Calculated properties

LaIn2Ge (P4mm) by DFT-r2SCAN -> electron-phonon interaction constant λ_el-ph 0.35, share of the total EPC constant due to the three lowest-frequency phonon branches 28 %, superconducting T_c 0.00 K, superconducting Tc from anisotropic theory 0.00 K, phonon-enhanced Sommerfeld coefficient 3.8 mJ/(K² mol of formula units), spin-summed density of states at the Fermi energy 0.30 per eV per atom
NbMo5 (Cmmm) by DFT-r2SCAN -> electron-phonon interaction constant λ_el-ph 0.31, share of the total EPC constant due to the three lowest-frequency phonon branches 17 %, superconducting T_c 0.00 K, superconducting Tc from anisotropic theory 0.00 K, phonon-enhanced Sommerfeld coefficient 9.1 mJ/(K² mol of formula units), spin-summed density of states at the Fermi energy 0.49 per eV per atom
Ti5P3 (Pnma) by DFT-PBEsol -> electron-phonon interaction constant λ_el-ph 0.56, share of the total EPC constant due to the three lowest-frequency phonon branches 11 %, superconducting T_c 2.7 K, superconducting Tc from anisotropic theory 2.7 K, Tc (McMillan) 3.0 K, critical temperature T_c estimated with the Allen–Dynes equation 3.1 K
Y3PdPt2In3 (P-62m) by DFT-r2SCAN -> electron-phonon interaction constant λ_el-ph 0.66, share of the total EPC constant due to the three lowest-frequency phonon branches 22 %, superconducting T_c 2.8 K, superconducting Tc from anisotropic theory 3.5 K, Tc (McMillan) 3.1 K, critical temperature T_c estimated with the Allen–Dynes equation 3.2 K
CaAu4Cd2 (I4/mmm) by PBEsol with spin–orbit coupling -> electron-phonon interaction constant λ_el-ph 0.29, share of the total EPC constant due to the three lowest-frequency phonon branches 27 %, superconducting T_c 0.00 K, superconducting Tc from anisotropic theory 0.00 K, phonon-enhanced Sommerfeld coefficient 6.6 mJ/(K² mol of formula units), spin-summed density of states at the Fermi energy 0.31 per eV per atom
Pd5ZnSe (P4/mmm) by DFT-r2SCAN -> electron-phonon interaction constant λ_el-ph 0.20, share of the total EPC constant due to the three lowest-frequency phonon branches 42 %, superconducting T_c 0.00 K, superconducting Tc from anisotropic theory 0.00 K, phonon-enhanced Sommerfeld coefficient 4.5 mJ/(K² mol of formula units), spin-summed density of states at the Fermi energy 0.23 per eV per atom
Sr2Ca6Ir (Fm-3m) by DFT-r2SCAN -> electron-phonon interaction constant λ_el-ph 0.15, share of the total EPC constant due to the three lowest-frequency phonon branches 22 %, superconducting T_c 0.00 K, superconducting Tc from anisotropic theory 0.00 K, phonon-enhanced Sommerfeld coefficient 21 mJ/(K² mol of formula units), spin-summed density of states at the Fermi energy 0.86 per eV per atom
Li15Ge4 (I-43d) by DFT-r2SCAN -> electron-phonon interaction constant λ_el-ph 0.45, share of the total EPC constant due to the three lowest-frequency phonon branches 8 %, superconducting T_c 0.90 K, superconducting Tc from anisotropic theory 1.1 K, Tc (McMillan) 1.1 K, critical temperature T_c estimated with the Allen–Dynes equation 1.1 K
half-Heusler ZrRuSb by PBEsol with spin–orbit coupling -> electron-phonon interaction constant λ_el-ph 0.78, share of the total EPC constant due to the three lowest-frequency phonon branches 42 %, superconducting T_c 6.0 K, superconducting Tc from anisotropic theory 6.3 K, Tc (McMillan) 6.4 K, critical temperature T_c estimated with the Allen–Dynes equation 6.6 K
Hf4CN3 (Pm-3m) by DFT-r2SCAN -> electron-phonon interaction constant λ_el-ph 0.65, share of the total EPC constant due to the three lowest-frequency phonon branches 24 %, superconducting T_c 5.5 K, superconducting Tc from anisotropic theory 6.0 K, Tc (McMillan) 6.5 K, critical temperature T_c estimated with the Allen–Dynes equation 6.8 K
Y2Ni2In (Cmmm) by DFT-r2SCAN -> electron-phonon interaction constant λ_el-ph 0.27, share of the total EPC constant due to the three lowest-frequency phonon branches 30 %, superconducting T_c 0.00 K, superconducting Tc from anisotropic theory 0.00 K, phonon-enhanced Sommerfeld coefficient 7.6 mJ/(K² mol of formula units), spin-summed density of states at the Fermi energy 0.51 per eV per atom
SnNbS2 (P6_3/mmc) by DFT-r2SCAN -> electron-phonon interaction constant λ_el-ph 0.55, share of the total EPC constant due to the three lowest-frequency phonon branches 39 %, superconducting T_c 1.2 K, superconducting Tc from anisotropic theory 2.4 K, Tc (McMillan) 1.4 K, critical temperature T_c estimated with the Allen–Dynes equation 1.4 K
Ge5Te6 (R-3m) by PBEsol with spin–orbit coupling -> electron-phonon interaction constant λ_el-ph 0.66, share of the total EPC constant due to the three lowest-frequency phonon branches 23 %, superconducting T_c 2.0 K, superconducting Tc from anisotropic theory 2.2 K, Tc (McMillan) 2.2 K, critical temperature T_c estimated with the Allen–Dynes equation 2.3 K
ScGe (scandium monogermanide) (Cmcm) by DFT-r2SCAN -> electron-phonon interaction constant λ_el-ph 0.27, share of the total EPC constant due to the three lowest-frequency phonon branches 35 %, superconducting T_c 0.00 K, superconducting Tc from anisotropic theory 0.00 K, phonon-enhanced Sommerfeld coefficient 2.8 mJ/(K² mol of formula units), spin-summed density of states at the Fermi energy 0.47 per eV per atom
TiAl3 (P63/mmc) by DFT-r2SCAN -> electron-phonon interaction constant λ_el-ph 0.42, share of the total EPC constant due to the three lowest-frequency phonon branches 30 %, superconducting T_c 0.72 K, superconducting Tc from anisotropic theory 0.97 K, Tc (McMillan) 0.82 K, critical temperature T_c estimated with the Allen–Dynes equation 0.83 K
MnFeCo2 (P4/mmm) by DFT-PBEsol -> electron-phonon coupling strength in the minority spin channel 0.11, minority-spin transport electron-phonon coupling constant 0.12
TaCrP (Pnma) by DFT-PBEsol -> electron-phonon coupling strength in the minority spin channel 0.60, minority-spin transport electron-phonon coupling constant 0.61
cubic Laves phase HfFe2 by DFT-PBEsol -> electron-phonon coupling strength in the minority spin channel 0.32, minority-spin transport electron-phonon coupling constant 0.32
Y2Pt2In (P4/mbm) by PBEsol with spin–orbit coupling -> electron-phonon interaction constant λ_el-ph 0.62, share of the total EPC constant due to the three lowest-frequency phonon branches 19 %, superconducting T_c 1.8 K, superconducting Tc from anisotropic theory 2.0 K, Tc (McMillan) 2.0 K, critical temperature T_c estimated with the Allen–Dynes equation 2.1 K
Rb2Au3 (Immm) by DFT-r2SCAN -> electron-phonon interaction constant λ_el-ph 0.27, share of the total EPC constant due to the three lowest-frequency phonon branches 45 %, superconducting T_c 0.00 K, superconducting Tc from anisotropic theory 0.00 K, phonon-enhanced Sommerfeld coefficient 2.9 mJ/(K² mol of formula units), spin-summed density of states at the Fermi energy 0.19 per eV per atom
BaAuGa (P2_13) by PBEsol with spin–orbit coupling -> electron-phonon interaction constant λ_el-ph 0.20, share of the total EPC constant due to the three lowest-frequency phonon branches 18 %, superconducting T_c 0.00 K, superconducting Tc from anisotropic theory 0.00 K, phonon-enhanced Sommerfeld coefficient 2.0 mJ/(K² mol of formula units), spin-summed density of states at the Fermi energy 0.24 per eV per atom
312 MAX phase Ti3SnC2 by PBEsol with spin–orbit coupling -> electron-phonon interaction constant λ_el-ph 0.21, share of the total EPC constant due to the three lowest-frequency phonon branches 9 %, superconducting T_c 0.00 K, superconducting Tc from anisotropic theory 0.00 K, phonon-enhanced Sommerfeld coefficient 5.9 mJ/(K² mol of formula units), spin-summed density of states at the Fermi energy 0.35 per eV per atom
Cu2MnIn (Fm-3m) by DFT-PBEsol -> electron-phonon coupling strength in the minority spin channel 0.38, minority-spin transport electron-phonon coupling constant 0.45
RhAuZn2 (P4/mmm) by DFT-r2SCAN -> electron-phonon interaction constant λ_el-ph 0.16, share of the total EPC constant due to the three lowest-frequency phonon branches 45 %, superconducting T_c 0.00 K, superconducting Tc from anisotropic theory 0.00 K, phonon-enhanced Sommerfeld coefficient 1.9 mJ/(K² mol of formula units), spin-summed density of states at the Fermi energy 0.17 per eV per atom